[r2SCAN meta-GGA] Fe7GaAl4 in P-3m1: average net Bader charge per Fe atom = -0.69 e, average net Bader charge per Ga atom = -0.20 e, average net Bader charge per Al atom = 1.25 e
[r2SCAN meta-GGA] Ru(TeO3)2 in P21/c: average net Bader charge per Ru atom = 1.92 e, average net Bader charge per Te atom = 2.37 e, average net Bader charge per O atom = -1.11 e
[r2SCAN meta-GGA] OsMgF6 in R-3: average net Bader charge per Mg atom = 1.81 e, average net Bader charge per Os atom = 2.41 e, average net Bader charge per F atom = -0.70 e
[r²SCAN+U] Mo2FeCsO8 in P-3: average net Bader charge per Cs atom = 0.91 e, average net Bader charge per Fe atom = 2.06 e, average net Bader charge per Mo atom = 2.76 e, average net Bader charge per O atom = -1.06 e
[r²SCAN+rVV10] WTl6Cl12 in R-3: average net Bader charge per Tl atom = 0.76 e, average net Bader charge per W atom = 2.36 e, average net Bader charge per Cl atom = -0.57 e
[r2SCAN meta-GGA] KAgS2O8 in P-1: average net Bader charge per K atom = 0.91 e, average net Bader charge per Ag atom = 1.30 e, average net Bader charge per S atom = 4.04 e, average net Bader charge per O atom = -1.29 e
[r²SCAN+rVV10] Bi7Sb5 in Cm: average net Bader charge per Bi atom = 0.17 e, average net Bader charge per Sb atom = -0.23 e
[r2SCAN meta-GGA] ScLaSrO4 in Cmc2_1: average net Bader charge per Sr atom = 1.58 e, average net Bader charge per La atom = 2.09 e, average net Bader charge per Sc atom = 2.04 e, average net Bader charge per O atom = -1.43 e
[r2SCAN meta-GGA] V2Si in Pnma: average net Bader charge per V atom = 0.59 e, average net Bader charge per Si atom = -1.19 e
[r²SCAN+U] CoBiBa2O5 in Cmc2_1: average net Bader charge per Ba atom = 1.56 e, average net Bader charge per Bi atom = 1.80 e, average net Bader charge per Co atom = 1.54 e, average net Bader charge per O atom = -1.29 e
[r²SCAN+rVV10] La8As3P4 in C2/m: average net Bader charge per La atom = 1.58 e, average net Bader charge per As atom = -1.74 e, average net Bader charge per P atom = -1.79 e
[r²SCAN+U+rVV10] V2RbBr6 in C2/m: average net Bader charge per Rb atom = 0.87 e, average net Bader charge per V atom = 1.51 e, average net Bader charge per Br atom = -0.65 e
[r²SCAN+rVV10] Al2Ba3S6 in C2/c: average net Bader charge per Ba atom = 1.52 e, average net Bader charge per Al atom = 2.34 e, average net Bader charge per S atom = -1.54 e
[r2SCAN meta-GGA] Y4C2P in Cmcm: average net Bader charge per Y atom = 1.68 e, average net Bader charge per C atom = -2.30 e, average net Bader charge per P atom = -2.01 e
[r²SCAN+rVV10] Cs3P7 in P4_1: average net Bader charge per Cs atom = 0.79 e, average net Bader charge per P atom = -0.34 e
[r2SCAN meta-GGA] SrGeRuO5 in C2/c: average net Bader charge per Sr atom = 1.66 e, average net Bader charge per Ge atom = 2.43 e, average net Bader charge per Ru atom = 1.91 e, average net Bader charge per O atom = -1.20 e
[r2SCAN meta-GGA] Rh9Ru2Fe in P4/mmm: average net Bader charge per Fe atom = 0.76 e, average net Bader charge per Ru atom = 0.22 e, average net Bader charge per Rh atom = -0.13 e
[r²SCAN+rVV10] La3CTe in Pnma: average net Bader charge per La atom = 1.17 e, average net Bader charge per C atom = -2.03 e, average net Bader charge per Te atom = -1.47 e
[r2SCAN meta-GGA] TaTiSi2As2 in P4mm: average net Bader charge per Ti atom = 1.39 e, average net Bader charge per Ta atom = 1.28 e, average net Bader charge per Si atom = -0.49 e, average net Bader charge per As atom = -0.85 e
[r²SCAN+rVV10] C12H12CdN12 in P-1: average net Bader charge per Cd atom = 1.38 e, average net Bader charge per C atom = 1.01 e, average net Bader charge per N atom = -1.22 e, average net Bader charge per H atom = 0.09 e
[r2SCAN meta-GGA] RhPt5In2 in Pbam: average net Bader charge per Rh atom = -0.09 e, average net Bader charge per Pt atom = -0.42 e, average net Bader charge per In atom = 1.10 e
[r2SCAN meta-GGA] Sc5Ni2Pt in I4/mcm: average net Bader charge per Sc atom = 1.42 e, average net Bader charge per Ni atom = -1.93 e, average net Bader charge per Pt atom = -3.25 e
[r2SCAN meta-GGA] Sn2ZnY6 in P-62m: average net Bader charge per Y atom = 1.26 e, average net Bader charge per Zn atom = -2.68 e, average net Bader charge per Sn atom = -2.43 e
[r²SCAN+rVV10] HgAsF6Br in P1: average net Bader charge per Hg atom = 1.02 e, average net Bader charge per As atom = 3.25 e, average net Bader charge per Br atom = -0.15 e, average net Bader charge per F atom = -0.69 e